First-principles data

compound & space group & theory & result \\
\hline
TmMnGe & P4/nmm & DFT-r2SCAN & theoretical density 8.57 g/cm³; energy above the convex hull of competing phases 8 meV per atom; D(E$_{F}$) 0.49 per eV per atom \\
monoclinic iridium(III) iodide & C2/m, #12 & r2SCAN+rVV10 & heat of formation -0.2 eV atom⁻¹ \\